Computed values

L12 VRh3 by r²SCAN -> g(EF) 0.52 per eV per atom
YFe2O4 [No. 12] by r²SCAN+U -> g(EF) 0.16 per eV per atom
Ti2Rh3Zn [No. 164] by r²SCAN -> g(EF) 0.84 per eV per atom
Fe2MnGa [No. 71] by r²SCAN -> g(EF) 0.60 per eV per atom